DFT results

With DD-RSH-CAM, we obtain for O vacancy in zircon-type LuVO4 [I41/amd] (remark: further charges may be stable) a (+1/0) donor level above the valence band of 4.61 eV and a (+1/0) donor level below the conduction band of 1.38 eV.

With HSE06, we obtain for interstitial fluorine adjacent to interstitial fluorine in diamond-cubic germanium [Fd-3m] a (0/−2) transition level above the valence band of 0.68 eV and a (0/−2) transition level below the conduction band of 0.07 eV.

With r2SCAN with HSE06 band edges, we obtain for Mo on Ga's site in β-Ga2O3 [C2/m] (site 4i at 0.09 0 0.29) (remark: further charges may be stable) a (+3/+2) triple donor level above the valence band of 1.76 eV, a (+3/+2) triple donor level below the conduction band of 2.42 eV, a (+2/+1) double donor level above the valence band of 2.76 eV and a (+2/+1) double donor level below the conduction band of 1.42 eV.

With r2SCAN, we obtain for a tantalum atom occupying a zirconium lattice site adjacent to an aluminum atom occupying a zirconium lattice site in monoclinic zirconia (remark: the host may rearrange around Al_Zr–Ta_Zr(+2)) a (+2/+1) double donor level above the valence band of -0.17 eV.

Calculations on a sulfur-on-gallium antisite defect in Cu2GaBS4 [I-4] with HSE06 yield a (−2/−3) triple acceptor level above the valence band of 2.12 eV and a (−2/−3) triple acceptor level below the conduction band of 0.95 eV.

Calculations on a sulfur-on-germanium antisite defect in ordered Ge0.5Si0.5S2 [I-4] with HSE06 yield a (+2/+1) double donor level above the valence band of 0.59 eV, a (+2/+1) double donor level below the conduction band of 2.99 eV, a (+1/0) donor level above the valence band of 1.29 eV, a (+1/0) donor level below the conduction band of 2.29 eV, a (0/−1) acceptor level above the valence band of 2.25 eV and a (0/−1) acceptor level below the conduction band of 1.33 eV.

With HSE06, we obtain for a scandium vacancy defect in ScSiTe3 [P-31m] (remark: further charges may be stable) a (−2/−3) triple acceptor level above the valence band of 1.22 eV and a (−2/−3) triple acceptor level below the conduction band of 0.02 eV.

With r2SCAN with HSE06 band edges, we obtain for a gallium vacancy defect in Ag2InGaO4 [P-3m1] (remark: further charges may be stable) a (+1/−1) transition level above the valence band of 0.48 eV, a (+1/−1) transition level below the conduction band of 1.27 eV, a (−2/−3) triple acceptor level above the valence band of 1.28 eV and a (−2/−3) triple acceptor level below the conduction band of 0.47 eV.

With r2SCAN with HSE06 band edges, we obtain for a magnesium atom occupying a neodymium lattice site in NdCuS2 [P21/c] (remark: 4f levels left out) a (+1/−1) transition level above the valence band of 0.17 eV and a (+1/−1) transition level below the conduction band of 1.89 eV.

With r2SCAN, we obtain for electrons trapped by the film itself in a-O0.6La0.4 (site-averaged) (remark: the same calculation in HSE06 failed its lab check; a learned potential made the glass) a (0/−1) acceptor level above the valence band of 3.35 eV, a (−1/−2) double acceptor level above the valence band of 3.76 eV and a (0/−2) transition level above the valence band of 3.55 eV.

With HSE06, we obtain for interstitial S in Bi2Se2S [Pnma] a (+2/0) transition level above the valence band of 0.64 eV, a (+2/0) transition level below the conduction band of 0.90 eV, a (0/−2) transition level above the valence band of 1.41 eV and a (0/−2) transition level below the conduction band of 0.12 eV.

With r2SCAN, we obtain for an oxygen atom occupying a nitrogen lattice site adjacent to a carbon atom occupying a nitrogen lattice site in wurtzite aluminum nitride a (+2/+1) double donor level above the valence band of -0.25 eV, a (+1/0) donor level above the valence band of 0.68 eV and a (0/−2) transition level above the valence band of 5.03 eV.

Calculations on a silver-on-zinc antisite defect in AgZn3InS5 [P1] (site 1a: 0.5 0.34 0.01) with r2SCAN with HSE06 band edges (remark: further charges may be stable) yield a (0/−1) acceptor level above the valence band of 0.62 eV and a (0/−1) acceptor level below the conduction band of 1.78 eV.

Calculations on a phosphorus vacancy defect in C2H10N2O6P2Zn2 [P21/c] with HSE06 yield a (−1/−2) double acceptor level above the valence band of 4.05 eV, a (−1/−2) double acceptor level below the conduction band of 3.04 eV, a (−2/−3) triple acceptor level above the valence band of 4.89 eV and a (−2/−3) triple acceptor level below the conduction band of 2.20 eV.

Calculations on a phosphorus atom occupying a sulfur lattice site in ZrS3 (zirconium trisulfide) [Cmcm] (8g site at (0.2, 0.91, 0.25)) with DD-RSH-CAM (remark: further charges may be stable) yield a (+3/+1) transition level above the valence band of 0.46 eV, a (+3/+1) transition level below the conduction band of 1.64 eV, a (+1/0) donor level above the valence band of 0.97 eV, a (+1/0) donor level below the conduction band of 1.14 eV, a (0/−1) acceptor level above the valence band of 1.36 eV and a (0/−1) acceptor level below the conduction band of 0.74 eV.

Calculations on O vacancy in monoclinic Dy2O3 [C2/m] (site 4i at 0.03 0 0.66) with DD-RSH-CAM (remark: 4f levels left out) yield a (−1/−2) double acceptor level above the valence band of 6.21 eV and a (−1/−2) double acceptor level below the conduction band of 0.62 eV.

With HSE06, we obtain for interstitial hydrogen in Ba2Nb2O7 [Cmc21] a (+1/0) donor level above the valence band of 3.60 eV and a (+1/0) donor level below the conduction band of 0.65 eV.

Calculations on a sulfur vacancy defect in ordered Sb2Se2.25S0.75 [P-1] (2i position, fractional coordinates 0.18, 0.94, 0.12) with DD-RSH-CAM (remark: further charges may be stable) yield a (+2/0) transition level above the valence band of 1.01 eV, a (+2/0) transition level below the conduction band of 0.43 eV, a (0/−2) transition level above the valence band of 1.09 eV and a (0/−2) transition level below the conduction band of 0.35 eV.

Calculations on a fluorine atom occupying an oxygen lattice site in CaGeO3 (calcium metagermanate) [P-1] (2i position, fractional coordinates 0.36, 0.88, 0.62) with HSE06 yield a (+1/−1) transition level above the valence band of 3.81 eV and a (+1/−1) transition level below the conduction band of 1.42 eV.

With r2SCAN with HSE06 band edges, we obtain for a lanthanum atom occupying a calcium lattice site in BaCa(CO3)2 (barium calcium carbonate) [P21/m] (remark: further charges may be stable) a (+1/−1) transition level above the valence band of 4.83 eV, a (+1/−1) transition level below the conduction band of 1.89 eV, a (−1/−2) double acceptor level above the valence band of 5.76 eV, a (−1/−2) double acceptor level below the conduction band of 0.96 eV, a (−2/−3) triple acceptor level above the valence band of 5.84 eV and a (−2/−3) triple acceptor level below the conduction band of 0.88 eV.

Calculations on a sulfur-on-indium antisite defect in Ag2InBS4 [I-4] with HSE06 (remark: further charges may be stable) yield a (0/−1) acceptor level above the valence band of 0.71 eV, a (0/−1) acceptor level below the conduction band of 1.44 eV, a (−1/−3) transition level above the valence band of 1.74 eV and a (−1/−3) transition level below the conduction band of 0.41 eV.

Calculations on interstitial hydrogen in X2 phase yttrium orthosilicate with DD-RSH-CAM yield a (+1/−1) transition level above the valence band of 5.57 eV and a (+1/−1) transition level below the conduction band of 2.67 eV.

With DD-RSH-CAM, we obtain for interstitial hydrogen in ordered ZrSe0.5S1.5 [C2/m] a (+1/0) donor level above the valence band of 1.49 eV and a (+1/0) donor level below the conduction band of 0.01 eV.

Calculations on a silicon atom occupying a hafnium lattice site in monoclinic hafnium oxide with HSE06 yield a (−1/−2) double acceptor level above the valence band of 4.93 eV and a (−1/−2) double acceptor level below the conduction band of 0.78 eV.

With HSE06, we obtain for the selenium self-interstitial in BaIn2Se4 [Fddd] (remark: further charges may be stable) a (+2/0) transition level above the valence band of 0.51 eV, a (+2/0) transition level below the conduction band of 2.16 eV, a (0/−2) transition level above the valence band of 1.92 eV and a (0/−2) transition level below the conduction band of 0.75 eV.

With r2SCAN+rVV10 with HSE06 band edges, we obtain for interstitial copper in HfI4 (hafnium tetraiodide) [C2/c] a (+1/0) donor level above the valence band of 2.17 eV and a (+1/0) donor level below the conduction band of 0.69 eV.

With HSE06, we obtain for W vacancy in ScWN3 [P21/m] (remark: further charges may be stable) a (+2/0) transition level above the valence band of 1.32 eV, a (+2/0) transition level below the conduction band of 1.26 eV, a (0/−1) acceptor level above the valence band of 2.21 eV and a (0/−1) acceptor level below the conduction band of 0.38 eV.

Calculations on an arsenic atom occupying a silicon lattice site in chalcopyrite zinc silicon phosphide with DD-RSH-CAM yield a (+1/0) donor level above the valence band of 1.62 eV, a (+1/0) donor level below the conduction band of 0.41 eV, a (0/−1) acceptor level above the valence band of 1.98 eV and a (0/−1) acceptor level below the conduction band of 0.05 eV.

With HSE06, we obtain for an aluminum atom occupying a magnesium lattice site in Mg2GaSbN4 [Pmn21] a (+1/0) donor level above the valence band of 2.61 eV and a (+1/0) donor level below the conduction band of 0.03 eV.

Calculations on an aluminum atom occupying a silicon lattice site in alpha-strontium metasilicate (frac. coords [0.12, 0.46, 0.25], Wyckoff symbol 8f) with r2SCAN with HSE06 band edges (remark: further charges may be stable) yield a (0/−1) acceptor level above the valence band of 2.15 eV and a (0/−1) acceptor level below the conduction band of 4.27 eV.

Calculations on a bromine atom occupying a selenium lattice site in Mg2P2Se6 [R-3] with DD-RSH-CAM yield a (+1/0) donor level above the valence band of 1.59 eV, a (+1/0) donor level below the conduction band of 1.84 eV, a (0/−1) acceptor level above the valence band of 1.77 eV and a (0/−1) acceptor level below the conduction band of 1.67 eV.

With DD-RSH-CAM, we obtain for N vacancy in C14H14N12O6Zn [P-1] (site 2i at 0.0 0.1 0.24) (remark: further charges may be stable) a (0/−1) acceptor level above the valence band of 3.90 eV and a (0/−1) acceptor level below the conduction band of 1.94 eV.